crystal & space group & case & theory & result \\
\hline
rhombohedral indium monoselenide & - & - & rev-vdW-DF2 & V/N 29.9 A^3/atom \\
Sc₂FeRh & P4/mmm, no. 123 & - & r²SCAN & μ_0M 0.26 T; Fermi-level spin polarization -52 % \\
Ca₂ZnAs₂ & Cmc2₁, no. 36 & - & r²SCAN & largest thickness-shear coupling k² 11.8 %; highest e_31,f under substrate clamping 1.06 C m⁻²; maximum energy harvesting figure of merit 7.1 GPa \\
ordered Mg₀.₅Zn₀.₅S & P-4m2, no. 115 & ion: Co2+, site: Mg & NEVPT2 & Co(II) ⁴T1(F) d–d band energy 0.812 eV; Co²⁺ ⁴A_2 → ⁴T_1(P) transition energy 2.35 eV \\
SrYAl₄ & F-43m, no. 216 & -1% biaxial strain in the (110) plane & PET-OMAD-S (machine-learned potential) & elastic strain energy 1.937 meV/atom; mean in-plane stress (negative in compression) -1.412 GPa \\
BaOs₄Sb₁₂ skutterudite & - & - & r²SCAN & Ba 5p electron count per atom (filled states) 6.0; DOS-weighted average of E − E_F over occupied Ba 5p states -13.47 eV; Os 5d electron count per atom (filled states) 7.4; DOS-weighted average of E − E_F over occupied Os 5d states -1.83 eV; Sb 5s electron count per atom (filled states) 1.7; DOS-weighted average of E − E_F over occupied Sb 5s states -9.01 eV \\
(11-20)-oriented YMnC₂ surface & P6₃/mmc, no. 194 & 8.4 Å film & HISS & magnetic moment per atom 0.80 μB per atom \\
cadmium selenide & P6₃mc, no. 186 & CB electrons & HSE06 + spin-orbit coupling & 300 K Seebeck coefficient when doped to 1e+18 carriers per cubic centimeter -219 μV K⁻¹; 300 K Seebeck coefficient when doped to 1e+19 carriers per cubic centimeter -75 μV K⁻¹ \\